First-principles data

r²SCAN run on Fe3Mn3Cr2Ti3Zr (P3m1) (remark: the magnetic order is undecided) finished: total spin moment per formula unit = 0.00 μB
r²SCAN+rVV10 run on Nb4SiS8 (F-43m) finished: magnetic moment per formula unit = 0.00 μB
PBEsol run on AlVS3 (R32) (remark: another spin order may be lower) finished: total spin moment per formula unit = 2.0 μB
r²SCAN run on defect chalcopyrite Ga2HgTe4 (I-4) finished: total magnetic moment = 0.00 μB/formula unit
r²SCAN run on Gd(HF)(BF4)2F (P21/m) finished: net magnetic moment = 0.00 μB/formula unit
r²SCAN+rVV10 run on Ga16CdHg7O32 (P-43m) finished: magnetic moment per formula unit = 0.00 μB
r²SCAN run on PdF4 (I41md) finished: net moment = 0.00 μB/formula unit
HSE06 run on Ga7PdFe8Te8O48 (C2) (remark: the magnetic order is undecided) finished: net moment = 9.00 μB per formula unit
r²SCAN run on IrRu3Te8 (Pnma) finished: magnetic moment per formula unit = 0.00 μB
rVV10+SOC run on Ni3Fe2Mn (P2/m) (remark: another spin order may be lower) finished: total magnetic moment per formula unit = 8.30 μB
PBEsol run on MnAg3Pt5 (Imm2) (remark: another spin order may be lower) finished: total magnetic moment = 4.44 μB per formula unit
r²SCAN run on NiK4O4 (P4_2/nmc) finished: magnetic moment = 0.00 μB per formula unit